Task: estimate the r2SCAN+SOC result for p-type carriers in Sr4CaTe5 (space group I4/mmm).
Answer: maximum power factor divided by relaxation time at 300 K 5.1 ×10¹⁰ W/(m K² s), maximum power factor divided by relaxation time at 600 K 12 ×10¹⁰ W/(m K² s) and maximum power factor divided by relaxation time at 900 K 20 ×10¹⁰ W/(m K² s)

Task: estimate the r2SCAN+SOC result for holes in PtCr2O8 (space group C2/m) (remark: The undoped crystal's own electrons and holes change the coefficient by 10 μV/K or more up to 10¹⁹ per cm³ at 900 K, and the second set's often at heavier doping and lower temperature too. Those values, of which some even have their sign reversed, hang on the gap, and on giving electrons and holes the same relaxation time. r2SCAN usually makes a gap too narrow. HSE06 gives these bands a gap of 2.12 eV).
Answer: maximum power factor divided by relaxation time at 300 K 16 ×10¹⁰ W/(m K² s), maximum power factor divided by relaxation time at 600 K 25 ×10¹⁰ W/(m K² s) and maximum power factor divided by relaxation time at 900 K 26 ×10¹⁰ W/(m K² s)

Task: estimate the r2SCAN+SOC result for conduction electrons in IrSbSe4 (space group C2/m) (remark: The undoped crystal's own electrons and holes change the coefficient by 10 μV/K or more up to 10¹⁸ per cm³ at 600 K and up to 10¹⁹ at 900 K, and the second set's often at heavier doping and lower temperature too. Those values, of which some even have their sign reversed, hang on the gap, and on giving electrons and holes the same relaxation time. r2SCAN usually makes a gap too narrow. HSE06 gives these bands a gap of 0.95 eV).
Answer: maximum power factor divided by relaxation time at 300 K 21 ×10¹⁰ W/(m K² s), maximum power factor divided by relaxation time at 600 K 44 ×10¹⁰ W/(m K² s) and maximum power factor divided by relaxation time at 900 K 58 ×10¹⁰ W/(m K² s)

Q: What does DFT-HSE06 give for conduction electrons in NdTeCl (space group P4/nmm)?
A: The maximum power factor divided by relaxation time at 300 K is 2.9 ×10¹⁰ W/(m K² s), the maximum power factor divided by relaxation time at 600 K is 7.9 ×10¹⁰ W/(m K² s) and the maximum power factor divided by relaxation time at 900 K is 14 ×10¹⁰ W/(m K² s).